DFT results

When chalcopyrite CdSnAs2 in I-42d is calculated with r2SCAN+rVV10, the root-mean-square displacement of cadmium along the c axis at 298 K is 0.137 Å, the rms thermal displacement of Cd atoms normal to the c axis at 298 K is 0.135 Å, the root-mean-square displacement of tin along the c axis at 298 K is 0.103 Å, the rms thermal displacement of Sn atoms normal to the c axis at 298 K is 0.108 Å, the root-mean-square displacement of arsenic along the c axis at 298 K is 0.112 Å and the rms thermal displacement of As atoms normal to the c axis at 298 K is 0.109 Å.

We ran r2SCAN on delafossite YbAgO2 and found that its root-mean-square displacement of silver along the c axis at 298 K is 0.072 Å, its rms thermal displacement of Ag atoms normal to the c axis at 298 K is 0.153 Å, its root-mean-square displacement of ytterbium along the c axis at 298 K is 0.092 Å, its rms thermal displacement of Yb atoms normal to the c axis at 298 K is 0.063 Å, its root-mean-square displacement of oxygen along the c axis at 298 K is 0.077 Å and its rms thermal displacement of O atoms normal to the c axis at 298 K is 0.082 Å.

We ran r2SCAN+U on HfV2F8 (hafnium vanadium fluoride) in C2/m, #12 and found that its F a-axis RMS displacement at 298 K is 0.123 Å, its root-mean-square displacement of fluorine atoms along b at 298 K is 0.121 Å and its root-mean-square displacement of fluorine along the c axis at 298 K is 0.115 Å.

We ran r2SCAN+U on Cr2(PO4)(P2O7) in C2/c, #15 and found that its Cr a-axis RMS displacement at 298 K is 0.063 Å, its root-mean-square displacement of chromium atoms along b at 298 K is 0.062 Å, its root-mean-square displacement of chromium along the c axis at 298 K is 0.060 Å, its P a-axis RMS displacement at 298 K is 0.065 Å, its root-mean-square displacement of phosphorus atoms along b at 298 K is 0.062 Å and its root-mean-square displacement of phosphorus along the c axis at 298 K is 0.064 Å.

We ran r2SCAN on SrCdOS in P63mc, #186 and found that its root-mean-square displacement of sulfur along the c axis at 298 K is 0.117 Å and its rms thermal displacement of S atoms normal to the c axis at 298 K is 0.099 Å.

When Tl2AgI3 in R-3 is calculated with r2SCAN+rVV10, the root-mean-square displacement of thallium along the c axis at 298 K is 0.180 Å, the rms thermal displacement of Tl atoms normal to the c axis at 298 K is 0.197 Å, the root-mean-square displacement of silver along the c axis at 298 K is 0.173 Å, the rms thermal displacement of Ag atoms normal to the c axis at 298 K is 0.224 Å, the root-mean-square displacement of iodine along the c axis at 298 K is 0.152 Å and the rms thermal displacement of I atoms normal to the c axis at 298 K is 0.162 Å.